DFT results

* SrAuGa3 (space group I4mm): r²SCAN colour CIELAB (L*) 81, colour CIELAB (a*) 3, colour CIELAB (b*) 7, colour CIELAB (C*) 8
* GaPt4Ca2Ge3 (space group P-4m2): r²SCAN colour CIELAB (L*) 83, colour CIELAB (a*) -1, colour CIELAB (b*) 12, colour CIELAB (C*) 12
* Mg3Pt12Sb (space group P4/mmm): r²SCAN colour CIELAB (L*) 83, colour CIELAB (a*) 1, colour CIELAB (b*) 3, colour CIELAB (C*) 3
* ordered Hf0.75Ti0.25C (space group Pm-3m): r²SCAN colour CIELAB (L*) 72, colour CIELAB (a*) 0.00, colour CIELAB (b*) 1, colour CIELAB (C*) 1
* HfTi5Fe6 (space group Cmmm): r²SCAN colour CIELAB (L*) 81, colour CIELAB (a*) 1, colour CIELAB (b*) 0.00, colour CIELAB (C*) 1
* Al4RuCa (space group Pmma): r²SCAN colour CIELAB (L*) 76, colour CIELAB (a*) -4, colour CIELAB (b*) -1, colour CIELAB (C*) 4
* IrNi2Mo (space group Pnma): r²SCAN colour CIELAB (L*) 85, colour CIELAB (a*) 0.00, colour CIELAB (b*) -2, colour CIELAB (C*) 2
* RhPdSe3 (space group R-3): r²SCAN colour CIELAB (L*) 77, colour CIELAB (a*) 2, colour CIELAB (b*) -1, colour CIELAB (C*) 3
* IrRuFeW (space group Pmmm): r²SCAN colour CIELAB (L*) 84, colour CIELAB (a*) 0.00, colour CIELAB (b*) 0.00, colour CIELAB (C*) 0.00
* BiIn5La6 (space group Immm): r²SCAN colour CIELAB (L*) 81, colour CIELAB (a*) 0.00, colour CIELAB (b*) 6, colour CIELAB (C*) 6
* SrAgSi3 (space group I4mm): r²SCAN colour CIELAB (L*) 78, colour CIELAB (a*) 0.00, colour CIELAB (b*) -2, colour CIELAB (C*) 2
* Y2CoNiGe4 (space group Amm2): r²SCAN colour CIELAB (L*) 72, colour CIELAB (a*) 1, colour CIELAB (b*) -1, colour CIELAB (C*) 1
* Pd4YGe12 (space group Im-3): r²SCAN colour CIELAB (L*) 81, colour CIELAB (a*) -2, colour CIELAB (b*) -4, colour CIELAB (C*) 4
* Al16Pt7Hf6 (space group Fm-3m): r²SCAN colour CIELAB (L*) 73, colour CIELAB (a*) 2, colour CIELAB (b*) -7, colour CIELAB (C*) 7
* ZnBa3Si3 (space group Imm2): r²SCAN colour CIELAB (L*) 69, colour CIELAB (a*) -1, colour CIELAB (b*) -2, colour CIELAB (C*) 2
* Sn2Ag3Mg (space group Cmcm): r²SCAN colour CIELAB (L*) 89, colour CIELAB (a*) -1, colour CIELAB (b*) 2, colour CIELAB (C*) 2
* Ga2ZnCa2 (space group C2/m): r²SCAN colour CIELAB (L*) 80, colour CIELAB (a*) -2, colour CIELAB (b*) 5, colour CIELAB (C*) 5
* Pt7YSi2 (space group I4/mmm): r²SCAN colour CIELAB (L*) 78, colour CIELAB (a*) 3, colour CIELAB (b*) 0.00, colour CIELAB (C*) 3
* Zn3Mg4 (space group R-3): r²SCAN colour CIELAB (L*) 92, colour CIELAB (a*) -1, colour CIELAB (b*) -2, colour CIELAB (C*) 2
* Sr4Au3Zn (space group Pmm2): r²SCAN colour CIELAB (L*) 79, colour CIELAB (a*) 4, colour CIELAB (b*) 17, colour CIELAB (C*) 18
* PtIrCo (space group I4mm): r²SCAN colour CIELAB (L*) 88, colour CIELAB (a*) 1, colour CIELAB (b*) 0.00, colour CIELAB (C*) 1
* Al7Cu5Mg (space group Imm2): r²SCAN colour CIELAB (L*) 87, colour CIELAB (a*) -3, colour CIELAB (b*) -3, colour CIELAB (C*) 4
* Ta2IrS6 (space group C2/m): r2SCAN+rVV10 colour CIELAB (L*) 64, colour CIELAB (a*) -2, colour CIELAB (b*) 1, colour CIELAB (C*) 3
* AuCuY2 (space group Amm2): r²SCAN colour CIELAB (L*) 82, colour CIELAB (a*) -1, colour CIELAB (b*) 16, colour CIELAB (C*) 16
* SnZn2La2 (space group Cmmm): r²SCAN colour CIELAB (L*) 76, colour CIELAB (a*) 1, colour CIELAB (b*) -2, colour CIELAB (C*) 2
* Ru5PtGa6 (space group Immm): r²SCAN colour CIELAB (L*) 70, colour CIELAB (a*) -6, colour CIELAB (b*) -3, colour CIELAB (C*) 7
* Ga2Ru3Cr (space group P4/mmm): r²SCAN colour CIELAB (L*) 79, colour CIELAB (a*) 4, colour CIELAB (b*) 0.00, colour CIELAB (C*) 4
* LaY2Zn4Si4 (space group Immm): r²SCAN colour CIELAB (L*) 75, colour CIELAB (a*) 1, colour CIELAB (b*) -1, colour CIELAB (C*) 1
* Pd3Ba2 (space group Cmce): r²SCAN colour CIELAB (L*) 72, colour CIELAB (a*) -1, colour CIELAB (b*) -2, colour CIELAB (C*) 2
* Ir6ZrY5 (space group Immm): r²SCAN colour CIELAB (L*) 74, colour CIELAB (a*) 8, colour CIELAB (b*) 15, colour CIELAB (C*) 17
* Sn4Zn4Ca3 (space group Immm): r²SCAN colour CIELAB (L*) 82, colour CIELAB (a*) 0.00, colour CIELAB (b*) -2, colour CIELAB (C*) 2
* Y8Ge5P (space group I-4): r²SCAN colour CIELAB (L*) 72, colour CIELAB (a*) 0.00, colour CIELAB (b*) 5, colour CIELAB (C*) 5